DFT results

formula; space group; theory; result
Sn5Ge4Pb3; Cm; N12; "cell volume V 781.6 Å³; number of formula units Z 2"
SrZnInCd2; C2; OFR2; "cell volume 243.4 Å³; number of formula units Z 2; volume per atom 24.34 Å³"